| compound | space group | case | method | calculated band-gap energy [eV] |
|---|---|---|---|---|
| orthorhombic LiAg2F4 | Fddd, no. 70 | - | r2SCAN meta-GGA | 0.00 |
| orthorhombic Ba4AlNbO8 | Cmmm, no. 65 | - | HSE06 hybrid DFT | 4.22 |
| Ba5Si2N6 | P212121 | - | HSE06 hybrid DFT | 2.47 |
| LaY2Ag4Sn4 | Immm | - | r2SCAN meta-GGA | 0.00 |
| Hf2Mo3N4 | P-3m1 | - | r2SCAN-L | 0.00 |
| trigonal TiSi2C3 | P3m1, no. 156 | at 10 GPa | HSE06 hybrid DFT | 2.02 |
| orthorhombic BaPt2Cu2Au | Cccm, no. 66 | - | r2SCAN meta-GGA | 0.00 |
| monoclinic Pt3AgB | C2/m, no. 12 | - | r2SCAN meta-GGA | 0.00 |
| Ba2AlTiTe5 | Cmc21 | - | HSE06 hybrid DFT | 1.70 |
| rhombohedral InAl4SbAs4 | R3m, no. 160 | - | r2SCAN meta-GGA | 1.06 |
| monoclinic NaTlS3 | Cm, no. 8 | - | r2SCAN+rVV10 | 1.34 |
| hexagonal TiNiIn | P63/mmc, no. 194 | at the lattice parameters of TiPtIn | DFT (PBEsol) | 0.00 |